Computed values

r²SCAN+rVV10 gives Zr3PdN (space group I4/mcm) a unit cell volume (Z = 4) of 342.4 Å³ and a volume per atom of 17.12 Å³.
PET-OMAD-S (machine-learned potential) gives MgCu4Sn (space group F-43m) a cell volume of 337.4 Å³ and a number of formula units Z of 4.